{"compound": "monoclinic Mn2VSbO6", "space_group": "No. 14", "method": "r²SCAN+U", "mean combined spin moment of each Mn atom and the polarization it induces [Bohr magnetons]": 5, "mean combined spin moment of each V atom and the polarization it induces [Bohr magnetons]": 2}
{"compound": "monoclinic CH5ClNO3PZn", "space_group": "No. 14", "method": "r²SCAN+rVV10", "shear modulus of elasticity [GPa]": 14.1, "Young's modulus E [GPa]": 37.1, "Poisson's ratio ν": 0.32, "calculated density [g cm⁻³]": 2.49, "incompressibility K [GPa]": 33.3, "Ranganathan–Ostoja-Starzewski anisotropy index": 0.77}
{"compound": "rhombohedral Zn4SSe2Te", "space_group": "No. 160", "method": "HSE", "conduction-band effective mass [mₑ]": 0.15}
{"compound": "KPbInBr6", "space_group": "P-31c", "method": "r²SCAN+rVV10", "n(K 3p) per atom summed over filled states": 6.0, "band center ε_3p − E_VBM of occupied K states [eV]": -12.09, "n(Pb 6s) per atom summed over filled states": 2.0, "band center ε_6s − E_VBM of occupied Pb states [eV]": -6.07, "n(Pb 6p) per atom summed over filled states": 1.3, "n(In 5s) per atom summed over filled states": 0.9}
{"compound": "rhombohedral magnesium nickel antimonide Mg2Ni3Sb", "space_group": "No. 166", "method": "r²SCAN", "magnitude of e²qQ/h at the Ni site [MHz]": 15.3, "highest ν_NQR(Ni) [MHz]": 8.30, "Vzz(Sb) [×10²¹ V/m²]": -11.6, "Sb quadrupolar asymmetry parameter ηQ": 0.00, "magnitude of e²qQ/h at the Sb site [MHz]": 153, "highest ν_NQR(Sb) [MHz]": 45.8}
{"compound": "V3Ir on Cd2SeTe (110)", "method": "r²SCAN with HSE06 band edges", "remark": "this method failed its lab check", "n-type barrier height [eV]": -0.29, "p-type barrier height [eV]": 1.39}
{"compound": "orthorhombic vanadium molybdenum carbide VMoC", "space_group": "No. 31", "method": "r²SCAN", "V/N [A^3/atom]": 11.6}
{"compound": "MgAs2Te4", "space_group": "R-3m", "method": "r²SCAN+rVV10", "computed monolayer energy gap [eV]": 0.97, "computed minimum vertical band gap of the free-standing layer [eV]": 1.09, "computed single-layer band gap including spin-orbit interaction [eV]": 0.89}
{"compound": "NiCl2 (0001) on BeO (10-10)", "method": "r²SCAN+rVV10", "work of separation W_sep [J/m2]": 0.282, "minimum distance across the interface d_min [Å]": 3.03, "interface dipole potential step ΔV [eV]": -0.107}
{"compound": "monoclinic Ti-Ta-Nb compound Ti5TaNb2", "space_group": "No. 8", "method": "r²SCAN", "density of states at the Fermi level [per eV per atom]": 1.21}
{"compound": "monoclinic rubidium gold hydride RbAuH4", "space_group": "No. 15", "method": "r²SCAN", "shear modulus of elasticity [GPa]": 5.1, "Young's modulus E [GPa]": 13.2, "Poisson's ratio ν": 0.31, "calculated density [g cm⁻³]": 4.60, "incompressibility K [GPa]": 10.9, "Ranganathan–Ostoja-Starzewski anisotropy index": 2.2}
{"compound": "rhombohedral La-Ce-Cu-Al compound LaCe2Cu2Al7", "space_group": "No. 166", "method": "r²SCAN", "density of states at the Fermi level [per eV per atom]": 0.62}